DFT results

We ran DFT-r2SCAN on Nb₄N₅ on AlGaN₂ (0001̄) and found that its interfacial energy γ is 0.99 J/m².
We ran DFT-r2SCAN on ZrB₂ on SiGe (110) and found that its interfacial energy γ is 1.36 J/m².
We ran DFT-r2SCAN on AuGa₂ on GaAs (110) and found that its interfacial energy γ is 1.02 J/m².
When ScRu on 6H-SiC (0001̄) is calculated with DFT-r2SCAN, the interfacial energy γ is 1.00 J/m².
When RuGa on 3C-SiC (001) is calculated with DFT-r2SCAN, the interfacial energy γ is 1.37 J/m².
When VPd₂ on InAs (001) is calculated with DFT-r2SCAN, the interfacial energy γ is 0.42 J/m².
When La3Se4 on β-Ga2O3(001) is calculated with DFT-r2SCAN, the interfacial energy γ is -0.36 J/m².
When YSi on CdZnTe₂ (001) is calculated with DFT-r2SCAN, the interfacial energy γ is -0.94 J/m².
When Rh on AlGaN2(10-10) is calculated with DFT-r2SCAN, the interfacial energy γ is 2.13 J/m².
When Sm on 3C-SiC (001) is calculated with DFT-r2SCAN, the interfacial energy γ is 0.89 J/m².
When RhSi on GaP (001) is calculated with DFT-r2SCAN, the interfacial energy γ is 1.47 J/m².
When Pd₂Ga on β-Ga₂O₃ (100) is calculated with DFT-r2SCAN, the interfacial energy γ is 1.74 J/m².
When TaNi₃ on α-Ga₂O₃ (112̄0) is calculated with DFT-r2SCAN, the interfacial energy γ is 0.62 J/m².
We ran DFT-r2SCAN on Tl on Ga₂AsSb (110) and found that its interfacial energy γ is 0.49 J/m².
When MgIr₂ on GaN (101̄0) is calculated with DFT-r2SCAN, the interfacial energy γ is 1.66 J/m².
We ran DFT-r2SCAN on ScIr₂ on H-terminated diamond (001) and found that its interfacial energy γ is 1.82 J/m².